Computed values

SrLa4Si3O13 (space group P63) by r2SCAN shifted to the HSE06 gap → refractive index extrapolated to infinite wavelength 1.81, high-frequency dielectric constant 3.29, index of refraction at 589 nm 1.84, long-wavelength birefringence 0.014, birefringence Δn at 589 nm 0.015, Abbe's number 55 [measured: SrLa4Si3O13 (P63/m): refractive index 1.764 (single crystal, along c, Nd-doped laser crystal)]
Nb7B6C3 (space group Cmmm) by r²SCAN → bare Drude plasma energy 3.23 eV, lowest unscreened intraband plasma energy over electric-field directions 2.13 eV, position of the lowest plasmon resonance 23.71 eV, total solar absorptance of an opaque surface 41 %, daylight transmittance of a 10 nm film 12 %, width of the photon-energy range with hyperbolic dispersion 0.00 eV
BaNdReN4 (space group P21/m) by r²SCAN (remark: 4f levels left out) → energy above hull (E_hull) 0.0 meV/atom, theoretical density 6.75 g/cc, formation energy with SOC -1.048 eV atom⁻¹
Sc3InN (100) on ScAlN2 (010) [wurtzite (10-10)] by r2SCAN+rVV10 (remark: this method failed a lab check: work of separation) → interface separation energy 1.86 J/m²
Bi2Te2Se (0001) on Bi2O2S (110) by r2SCAN+rVV10 → interface separation energy 0.28 J/m², minimum interfacial distance 3.24 Å, interface dipole (ID) 0.05 eV
BaPdSiGe2 (space group I4mm) by DFT-LDA (remark: doubtful: it includes the strain energy of another functional's geometry) → ΔH_f -0.61 eV atom⁻¹
Ta3Mo5 (space group C2) by HSEsol → volume per atom 15.9 Å^3/atom
Ti3Ga (space group Pm-3n), neutral Ti vacancy, 32-atom supercell by HSE → density of electronic states g(E) within roughly 0.4 eV on either side of the Fermi level 0.821 states/eV per atom
Hf3S2SeTe3 (space group P31m) by rVV10 → density of electronic states g(E) within roughly 0.2 eV on either side of the Fermi level 0.201 states/eV per atom, modulus of rigidity (Hill average) 19.92 GPa, polycrystalline Young's modulus (Hill) 49.51 GPa, elastic constant C11 93.13 GPa, elastic constant C12 19.78 GPa, elastic constant C13 12.17 GPa
Cu5Sb (space group C2/m) by r²SCAN (remark: without LO-TO splitting) → highest-frequency Γ mode without LO–TO splitting 222 cm⁻¹
SrAgCuSi2 (space group I-4m2) by r²SCAN → electron-phonon resistivity at 300 K 11.8 μΩ-cm
Y5Ru2In2 (space group Cmce) by r²SCAN → number of electrons in occupied 5p states per In atom 2.3, band center ε_5p − E_F of occupied In states -1.73 eV
Ir2In5 (space group C2/c) by GGA-PBEsol → volume per atom 20.2 Å^3/atom
Ti2Pd2In (space group P4/mbm) by r²SCAN → ΔH_f -0.54 eV atom⁻¹
InMo3Te3 (space group P63/m), electron carriers by r2SCAN with spin–orbit coupling (remark: The undoped crystal's own electrons and holes change the coefficient by 10 μV/K or more up to 10²⁰ per cm³ at 300 K, up to 10²¹ at 600 K and up to 10²¹ at 900 K, and the second set's often at heavier doping and lower temperature too. Those values, of which some even have their sign reversed, hang on the overlap, and on giving electrons and holes the same relaxation time. r2SCAN can close a real gap) → S at carrier concentration 1e+18 cm⁻³ and T = 900 K -6 μV/K, S at carrier concentration 1e+19 cm⁻³ and T = 900 K -6 μV/K, S at carrier concentration 1e+20 cm⁻³ and T = 900 K -7 μV/K, S at carrier concentration 1e+21 cm⁻³ and T = 900 K -21 μV/K
BaSrMg2F8 (space group I-4) by r²SCAN (remark: signs depend on the cell's orientation) → frequency-doubling coefficient d31 -0.02 pm/V, frequency-doubling coefficient d14 -0.01 pm/V
MnPt5 (space group P-62m) by r²SCAN → plasma energy 3.89 eV, r.m.s. Fermi speed 2.51 ×10⁵ m/s, ρ_0 × λ 10.2 ×10⁻¹⁶ Ω m², minimum plasma energy ħω_p 3.35 eV, highest plasma frequency ω_p in any direction 4.13 eV, ρ_0λ along the best axis 10.0 ×10⁻¹⁶ Ω m²
NbPSe (space group Immm) by r²SCAN → P–P nearest-neighbor distance 2.29 Å, d_NN(Nb–P) 2.60 Å, d_NN(Nb–Se) 2.70 Å
Sr2Zn2O2SeS (space group P3m1) by r²SCAN → energy above hull (E_hull) 3 meV/atom, E_coh per atom 4.24 eV atom⁻¹, theoretical density 4.68 g/cc
La2YHfN4 (space group P2/m) by r²SCAN → electric field gradient V_zz at Y 4.62 ×10²¹ V/m², η_Q(Y) 0.55, electric field gradient V_zz at Hf 9.11 ×10²¹ V/m², η_Q(Hf) 0.97, magnitude of C_Q(Hf) 743 MHz, highest ν_NQR(Hf) 143 MHz
Pb3CdTe4 (space group Pmmm), (001) plane strained biaxially by +2%, remaining dimensions unchanged by HISS+SOC (remark: doubtful: the gap is so narrow that the bands may be crossed or inverted) → theoretical min. direct gap 0.129 eV
Y4GaSe2S (space group P2/m) by r²SCAN → plasma energy 3.64 eV, r.m.s. Fermi speed 5.77 ×10⁵ m/s, ρ_0 × λ 22.9 ×10⁻¹⁶ Ω m², minimum plasma energy ħω_p 3.32 eV, highest plasma frequency ω_p in any direction 3.90 eV, ρ_0λ along the best axis 20.8 ×10⁻¹⁶ Ω m²
HoBiS3 (space group Pnma) by HSE (remark: 4f levels left out) → theoretical direct band gap 2.57 eV
Rb2PrTmS4 (space group P2/m) by r2SCAN+rVV10 → ΔH_f -2.14 eV atom⁻¹